r²SCAN predicts that the F interstitial ($\mathrm{F_{i}}$) in Hf$_3$N$_4$Sc [Pm$\bar{3}$m] has a F–host binding energy for a single guest atom of 0.11 eV, a V(host + one F atom) − V(host) of 11.9 Å3 and a ΔM$_{tot}$ of the cell on adding one F atom of 0.00 Bohr magnetons.
GGA-PBEsol predicts that the F interstitial ($\mathrm{F_{i}}$) in CNTi$_2$ [R$\bar{3}$m] has a F–host binding energy for a single guest atom of -2.20 eV, a V(host + one F atom) − V(host) of 12.2 Å3 and a ΔM$_{tot}$ of the cell on adding one F atom of 0.00 Bohr magnetons.